Calculations on YB(0001) surface (R-3m) with r2SCAN+D4 yield a surface energy of 1.00 J/m2.
Calculations on TiTcCoSn(110) surface (F-43m) (8.7-Å-thick slab) with AM05 (remark: doubtful: it includes the strain energy of another functional's geometry) yield a surface energy of 2.22 J/m2.
With r2SCAN, we obtain for TiNb4C4(001) surface (I4/m) (8.9-Å-thick slab) a surface energy of 1.84 J/m2.
Calculations on Ba3CaRuO6(01-12) surface (R-3c) (top layer a half layer of BaCa, then O) with r2SCAN yield a surface energy of 1.16 J/m2.